Calculated properties

With r2SCAN, we obtain for hexagonal Sc<sub>2</sub>MnIr<sub>3</sub> [P6<sub>3</sub>/mmc, #194] a theoretical energy band gap of 0.0 eV.

Calculations on a chemically disordered alloy of Cr<sub>0.25</sub>Bi<sub>1.75</sub>S<sub>3</sub> [P1, #1] with HSE06 (remark: The cell didn't keep the structure that is given, since its atoms moved up to 1.4 Å from their sites, so its values are those of a distorted form) yield a theoretical energy band gap of 1.7 eV.